r²SCAN run on Hf2MoN in Immm finished: enthalpy of formation = -0.69 eV/atom
HSE run on Hf2Sn2O in P-3m1 (remark: without LO-TO splitting) finished: top zone-centre optical mode = 377 1/cm
r²SCAN run on NaSr2OsO6 in P-1 finished: calculated energy gap including spin-orbit interaction = 0.00 eV
r2SCAN with spin–orbit coupling run on PbC12N4H10Cl2 in P-1, free carriers (electrons) finished: thermopower at 600 K for a doping level of 1e+18 cm⁻³ = -697 uV/K, thermopower at 600 K for a doping level of 1e+19 cm⁻³ = -498 uV/K, thermopower at 600 K for a doping level of 1e+20 cm⁻³ = -300 uV/K, thermopower at 600 K for a doping level of 1e+21 cm⁻³ = -99 uV/K
r²SCAN run on BaY4S6 in Cmcm finished: Ba 5d PDOS at EF (states/eV/Ba atom) = 0.098, Y 4d PDOS at EF (states/eV/Y atom) = 0.67, S 3p PDOS at EF (states/eV/S atom) = 0.064
rVV10 run on MnTe2 in Cmcm, Cr-for-Mn substitution (Cr_Mn), 1/8 substitution finished: ΔE_sub = 0.26 eV
r²SCAN run on K2RhS2 in Immm finished: electron occupation of the 3p subshell per potassium atom = 6.0, DOS-weighted average of E − E_VBM over occupied K 3p states = -14.14 eV, electron occupation of the 4d subshell per rhodium atom = 8.0, DOS-weighted average of E − E_VBM over occupied Rh 4d states = -1.82 eV, electron occupation of the 3p subshell per sulfur atom = 4.9, DOS-weighted average of E − E_VBM over occupied S 3p states = -2.80 eV
HSE run on Ge2VI6 in C2/m finished: calculated energy band gap of an isolated layer = 2.80 eV
GGA-PBEsol run on marcasite-type RuN2, Li-for-Ru substitution (Li_Ru), 1/8 substitution finished: ΔE_sub = -0.50 eV
GGA-PBEsol run on CdGa4P4S in R3m finished: V/N = 20.9 Å³/atom
r2SCAN+U run on Ba2LaWO6 in C2/m finished: AFM–PM transition temperature TN = 26 K, MFA critical temperature Tc = 63 K, Curie-Weiss temperature θCW = -64 K, magnon energy bandwidth = 33 meV, maximum spin wave speed c_max = 23 km/s
r²SCAN run on Cs2Pb2Ti2O7 in P-3m1 finished: enthalpy of formation = -2.41 eV/atom
r2SCAN+rVV10 run on R-3m Bi (0001)/Pbca ZnSb (001) finished: shortest film–substrate distance = 2.86 Å, interface dipole barrier = -0.254 eV
r²SCAN run on Sr3In11 in Immm, (123) surface, ending in In over In and 2 In finished: work function Φ = 3.77 eV
r2SCAN+rVV10 run on BiNiO3 in P21/c finished: average 400–700 nm optical absorption per particle volume for a small spherical nanoparticle in water = 16.8 μm² per μm³
r2SCAN with HSE06 band edges run on Sr2B5O9(OH)·H2O in P1, F-for-O substitution (F_O), 1a (0.85, 0.21, 0.21), allowed μi giving the lowest defect ΔHf finished: defect formation energy at the valence band maximum (q = +1) = -1.76 eV, defect formation energy at the valence band maximum (q = -1) = 5.84 eV
r²SCAN run on CoRh2Zn in P4/mmm finished: imaginary part of the interband dielectric function at 3 eV = 13, imaginary part of the interband dielectric function at 5 eV = 5.4
rev-vdW-DF2 run on In2Ge2O5 in P-3m1 finished: average electron effective mass = 0.18 mₑ
r²SCAN run on La3Ga2Si2 in C2/m finished: absorption cross section per unit volume of a small sphere in water from 400 to 700 nm = 13 μm²/μm³, absorption cross section per unit volume of a small sphere in water from 700 to 1350 nm = 5.1 μm²/μm³
r²SCAN run on Ca2MgP2 in Cmc21, temp. 300 K finished: phonon thermal conductivity (κph) = 3.9 W/mK, monoisotopic lattice thermal conductivity = 3.9 W/mK, lattice contribution to the thermal conductivity with 100 nm grains = 2.7 W/mK, thermal diffusivity due to phonons = 2.4 mm²/s, constant-volume heat capacity = 1.60 MJ/(m³ K), anharmonic linewidth/frequency (heat-capacity-weighted, %) = 1.4
r²SCAN run on zinc-blende BePo in F-43m finished: incompressibility = 51 GPa
r²SCAN run on BaNiIrZn in R3m finished: incompressibility = 79 GPa
r²SCAN run on CsNa3U4Mo2O20 in P-1 finished: second-order elastic constant C45 = 9.5 GPa, second-order elastic constant C46 = 4.3 GPa, second-order elastic constant C56 = 0.7 GPa
HSE run on Cr6O in P-31m finished: lowest ω_opt(Γ) (< 0 if imaginary) = 83.17 1/cm